{"formula": "La2Ag3Zn4Ga", "sg": "P-4m2", "xc": "r2SCAN", "absorptive part of the interband relative permittivity at 3 eV": 7.5, "absorptive part of the interband relative permittivity at 5 eV": 6.1}
{"formula": "TiCo6Ge6", "sg": "P6/mmm, #191", "xc": "r2SCAN", "remark": "the magnetic order is undecided", "highest magnetic moment on any atom [μ_B]": 0.58, "spontaneous magnetization [T]": 0.07, "magnitude of the spin polarization at the Fermi level [%]": 4, "energy by which FM order is favored over the best competing order [meV per magnetic atom]": -3}
{"formula": "Fe2PtPd3Ir2", "sg": "Pmmm, #47", "xc": "r2SCAN", "ρ_calc [g/cm³]": 14.70, "avg. NN distance rNN [angstrom]": 2.706, "a-axis length [angstrom]": 3.868, "cell parameter along the b axis [angstrom]": 3.892, "lattice constant c [angstrom]": 7.581, "⟨dNN⟩ (Ir site, 12-fold coordination) [angstrom]": 2.723}
{"formula": "SrCaO2", "sg": "R-3m, #166", "xc": "TASK", "reciprocal of the direction-averaged inverse hole effective mass [m_e]": 1.190}